Calculated properties

DFT (PBEsol) run on Cs1 F3 Mo1 (space group Pm-3m, No. 221) finished: cell volume V (Z = 1) = 78.49 Å³, volume per atom = 15.70 Å³
CAM-B3LYP run on CdAs2 (space group I4122) finished: cell volume V = 309.3 Å³, number of atoms in the cell = 12, volume per atom = 25.78 Å³
DFT (PBEsol) run on MgSnCu3Ag (space group R3m) finished: volume of the conventional unit cell (hexagonal axes) = 275.8 Å³, number of formula units Z = 3
DFT (PBEsol) run on Hf1 N4 Ta2 Zr1 (space group Pmm2, No. 25) finished: volume of the unit cell = 87.69 Å³, number of formula units Z = 1
PET-OMat-S (machine-learned potential) run on P2 Re1 (space group P63/mmc, No. 194) finished: cell volume V (Z = 2) = 95.48 Å³
HSEsol run on CsZn2AlTe4 (space group Ama2) finished: volume of the conventional unit cell (Z = 4) = 1117 Å³, volume per atom = 34.90 Å³
DFT (r2SCAN) run on As8 Ge1 Hg4 Si1 Sn2 (space group Amm2, No. 38) finished: cell volume V = 853.8 Å³, number of formula units Z = 2, volume per atom = 26.68 Å³
DFT (r2SCAN) run on B4 Ce1 Re4 (space group P42/nmc, No. 137) finished: volume of the unit cell = 220.3 Å³, number of formula units Z = 2